Task: estimate the r2SCAN+rVV10 result for Rb2Au3GeAs (space group R3m).
Answer: net magnetic moment 0.00 μB/formula unit

Q: What does DFT-HSE06 give for Sr2MnO3F (space group P4/nmm)?
A: The magnetic moment is 0.00 μB per formula unit.

Q: What does DFT-r2SCAN give for BaMn2SnO6 (space group P4/mmm) (remark: another spin order may be lower)?
A: The total spin moment per formula unit is 6.00 μB.

Q: What does DFT-PBEsol give for MoRuFe2 (space group P4/mmm) (remark: not the ground state)?
A: The total magnetic moment per formula unit is 1.35 μB.

Q: What does DFT-r2SCAN give for Ni4MnO8 (space group C2/m)?
A: The total spin moment per formula unit is 7.00 μB.

Task: estimate the DFT-r2SCAN result for NbMoN2 (space group P-6m2).
Answer: net magnetic moment 0.00 μB/formula unit

Task: estimate the r2SCAN+rVV10 result for KNaTeS2 (space group Cmc2_1).
Answer: net moment per formula unit 0.00 μB

Q: What does BEEF-vdW give for Heusler Ru2MnGa (remark: in its own antiferromagnetic order)?
A: The magnetic moment per formula unit is 0.00 μB.

Q: What does DFT-r2SCAN give for ScAlO3 (scandium aluminate) (space group P-6m2)?
A: The magnetic moment is 0.00 μB/formula unit.

Q: What does BEEF-vdW give for CrFe2S4 (space group Cm) (remark: doubtful: the cells may be in different spin or electronic states, so their differences needn't come from the stated change; another spin order may be lower)?
A: The total magnetic moment per formula unit is 7.88 μB.

Task: estimate the DFT-r2SCAN result for Sc2Ni12Ge7 (space group P-6).
Answer: total spin moment 0.00 μB per formula unit

Task: estimate the DFT-r2SCAN result for BaRh2 (space group Fd-3m).
Answer: total magnetic moment per formula unit 0.52 μB

Q: What does DFT-r2SCAN give for LaRh (space group P6_3/mmc)?
A: The total spin moment is 0.00 μB per formula unit.

Task: estimate the rev-vdW-DF2 result for FeI2 (iron(II) iodide) (space group P-3m1) (remark: not the ground state).
Answer: total magnetic moment per formula unit 4.00 μB

Q: What does rev-vdW-DF2 give for PdGaGeIrTe2 (space group Pca2_1)?
A: The magnetic moment is 0.00 μB per formula unit.

Task: estimate the DFT-PBE result for T′-neodymium cuprate (remark: other calculations of this phase find no net moment).
Answer: magnetic moment 5.69 μB/formula unit

Task: estimate the DFT-r2SCAN result for Pt3Bi2S2 (space group I2_13).
Answer: net magnetic moment 0.00 μB per formula unit

Q: What does DFT-HSE06 give for NaLi5F6 (space group C2/m)?
A: The magnetic moment is 0.00 μB/formula unit.

Task: estimate the r2SCAN+rVV10 result for Bi2TeSe5 (space group P-3).
Answer: total magnetic moment per formula unit 0.00 μB

Task: estimate the DFT-PBEsol result for Ti2Li (space group P6_3/mmc) (remark: another spin order may be lower).
Answer: net moment per formula unit 1.18 μB

Task: estimate the DFT-r2SCAN result for AgRhTe4 (space group P2/m).
Answer: total spin moment 0.00 μB per formula unit

Task: estimate the DFT-PBEsol result for SrTaS3 (space group Pnma).
Answer: magnetic moment per formula unit 0.00 μB

Task: estimate the DFT-PBE result for FeNiB2 (space group Amm2) (remark: other calculations of this phase find no net moment).
Answer: magnetic moment 1.18 μB per formula unit

Task: estimate the r2SCAN+SOC result for MgNbCo2 (space group P4/mmm) (remark: other calculations of this phase find no net moment).
Answer: net moment per formula unit 1.46 μB

Task: estimate the WC result for Sr2AgPdNi7Au (space group P-6m2) (remark: another spin order may be lower).
Answer: magnetic moment 3.21 μB per formula unit

Task: estimate the r2SCAN+rVV10 result for LaMg3InAs4 (space group P-42m).
Answer: magnetic moment 0.00 μB/formula unit

Q: What does r2SCAN+U+rVV10 give for Sr4Cu2O7 (space group P2_1/c)?
A: The magnetic moment per formula unit is 0.00 μB.

Q: What does DFT-r2SCAN give for Ac2Sn2O7 (space group Fd-3m)?
A: The net moment is 0.00 μB/formula unit.

Task: estimate the DFT-r2SCAN result for Cs2SnS3 (space group Cmcm).
Answer: net moment per formula unit 0.00 μB

Q: What does DFT-PBEsol give for perovskite-type rubidium niobate (space group Amm2)?
A: The total magnetization is 0.00 μB per formula unit.

Q: What does rev-vdW-DF2+U give for CuCd2As2O8 (space group P-1) (remark: other calculations of this phase find no net moment)?
A: The total magnetic moment is 1.00 μB per formula unit.

Q: What does r2SCAN+rVV10 give for BiCuInSe4 (space group I-4m2)?
A: The magnetic moment per formula unit is 0.00 μB.